Calculated properties

r2SCAN with HSE06 band edges run on disilicon dinitride oxide (space group Cmc2₁), N_Si, in the growth regime where the defect forms most readily finished: defect formation energy of the +1 charge state for E_F at the valence band edge = 8.33 eV, defect formation energy of the 0 charge state for E_F at the valence band edge = 10.38 eV, defect formation energy of the -1 charge state for E_F at the valence band edge = 13.74 eV, defect formation energy of the -2 charge state for E_F at the valence band edge = 17.47 eV, defect formation energy of the -3 charge state for E_F at the valence band edge = 22.05 eV
r2SCAN with HSE06 band edges run on B-type yttrium sesquioxide, Hᵢ, in the growth regime where the defect forms most readily finished: defect formation energy of the +1 charge state for E_F at the valence band edge = -1.66 eV, defect formation energy of the -1 charge state for E_F at the valence band edge = 5.24 eV
r2SCAN with HSE06 band edges run on Mg₃N₄SiSr (space group I4₁/a), Si_Mg, 16f site at (0.03, 0.4, 0.06), most favorable growth conditions for the defect finished: defect formation energy of the +2 charge state for E_F at the valence band edge = -3.12 eV
r2SCAN+rVV10 with HSE06 band edges run on C₆H₆NNaO₃S (space group P2₁/c), F_O, Wyckoff 4e, x = 0.09, y = 0.24, z = 0.46, equilibrated with the competing phases the compound would decompose into finished: defect formation energy of the 0 charge state for E_F at the valence band edge = 1.68 eV, defect formation energy of the -1 charge state for E_F at the valence band edge = 4.41 eV
r2SCAN with HSE06 band edges run on dilead trioxide (space group P2₁/c), V_O, Wyckoff 4e, x = 0.37, y = 0.13, z = 0.76, equilibrated with the competing phases the compound would decompose into (remark: further charges may be stable) finished: defect formation energy of the 0 charge state for E_F at the valence band edge = 1.20 eV, defect formation energy of the -2 charge state for E_F at the valence band edge = 4.85 eV
r2SCAN with HSE06 band edges run on Ag₂Al₂SSe₃ (space group C2), N_S, in the growth regime where the defect forms most readily (remark: further charges may be stable) finished: defect formation energy of the +1 charge state for E_F at the valence band edge = 3.17 eV, defect formation energy of the -1 charge state for E_F at the valence band edge = 3.22 eV
r2SCAN with HSE06 band edges run on bismuth platinate (space group Fd3̄m), Mn_Pt, assuming phase equilibrium with the bulk decomposition products (remark: further charges may be stable) finished: defect formation energy of the -2 charge state for E_F at the valence band edge = 2.73 eV
r2SCAN with HSE06 band edges run on SrAgAsO4 (space group Cmcm), Ag vacancy, in equilibrium with the phases into which the crystal would decompose (remark: further charges may be stable) finished: defect formation energy of the 0 charge state for E_F at the valence band edge = 0.70 eV, defect formation energy of the -1 charge state for E_F at the valence band edge = 1.86 eV
r2SCAN with HSE06 band edges run on delafossite AgO₂Rh (space group R3̄m), F_O, in the growth regime where the defect forms most readily (remark: further charges may be stable) finished: defect formation energy of the +1 charge state for E_F at the valence band edge = 0.28 eV, defect formation energy of the 0 charge state for E_F at the valence band edge = 2.35 eV
r2SCAN with HSE06 band edges run on O₁₆Sr₂Zr₇ (space group R3̄), V_Zr, 18f site at (0.0, 0.37, 0.89), most favorable growth conditions for the defect finished: defect formation energy of the +4 charge state for E_F at the valence band edge = 3.25 eV, defect formation energy of the +3 charge state for E_F at the valence band edge = 2.98 eV, defect formation energy of the +1 charge state for E_F at the valence band edge = 4.43 eV, defect formation energy of the 0 charge state for E_F at the valence band edge = 5.91 eV, defect formation energy of the -1 charge state for E_F at the valence band edge = 7.67 eV, defect formation energy of the -3 charge state for E_F at the valence band edge = 11.71 eV
r2SCAN with HSE06 band edges run on LiNbO2 (space group P63/mmc), F on O's site, in the growth that favours it most (remark: further charges may be stable) finished: defect formation energy of the 0 charge state for E_F at the valence band edge = 2.28 eV, defect formation energy of the -1 charge state for E_F at the valence band edge = 3.79 eV
r2SCAN+rVV10 with HSE06 band edges run on AlAs₄In₃ (space group P4̄3m), O_As, in the growth regime where the defect forms most readily (remark: further charges may be stable) finished: defect formation energy of the +1 charge state for E_F at the valence band edge = 2.71 eV, defect formation energy of the 0 charge state for E_F at the valence band edge = 3.53 eV, defect formation energy of the -1 charge state for E_F at the valence band edge = 4.22 eV, defect formation energy of the -2 charge state for E_F at the valence band edge = 6.16 eV
r2SCAN+rVV10 with HSE06 band edges run on magnesium tellurite molybdate (space group P2₁2₁2), Al_Mg, in the growth regime where the defect forms most readily (remark: further charges may be stable) finished: defect formation energy of the +1 charge state for E_F at the valence band edge = -1.84 eV, defect formation energy of the 0 charge state for E_F at the valence band edge = 1.33 eV
r2SCAN+rVV10 with HSE06 band edges run on LiSTl (space group P4/nmm), Cl_S, in the growth regime where the defect forms most readily finished: defect formation energy of the +1 charge state for E_F at the valence band edge = -0.90 eV, defect formation energy of the 0 charge state for E_F at the valence band edge = 0.60 eV
r2SCAN with HSE06 band edges run on As₂Ba₃O₁₆P₄ (space group C2/c), Hᵢ, in the growth regime where the defect forms most readily (remark: further charges may be stable) finished: defect formation energy of the +1 charge state for E_F at the valence band edge = -1.96 eV, defect formation energy of the 0 charge state for E_F at the valence band edge = 2.30 eV, defect formation energy of the -1 charge state for E_F at the valence band edge = 4.95 eV
r2SCAN with HSE06 band edges run on SrCaZnP2 (space group Cmc21), P vacancy, site 4a at 0 0.42 0.8, in the growth that favours it most (remark: further charges may be stable) finished: defect formation energy of the +3 charge state for E_F at the valence band edge = 0.45 eV, defect formation energy of the +2 charge state for E_F at the valence band edge = 0.37 eV, defect formation energy of the +1 charge state for E_F at the valence band edge = 0.52 eV